Calculations on cubic strontium metasilicate [Pm-3m, cubic] (at 5 GPa) with r²SCAN+D4 yield a min. optical phonon freq. at Γ (imag. as negative) of 268.3 cm⁻¹, an average electronic part of the relative permittivity of 3.651, a directionally averaged long-wavelength refractive index of 1.911 and a birefringence Δn (ne − no) of 0.000. In experiments on SrSiO3 (monoclinic) at ambient pressure, the refractive index is 1.637 (at 589 nm, larger of two listed indices).

With vdW-DF-cx, we obtain for hydrogen bromide phase III (at 1 GPa) a min. optical phonon freq. at Γ (imag. as negative) of 57.43 cm⁻¹.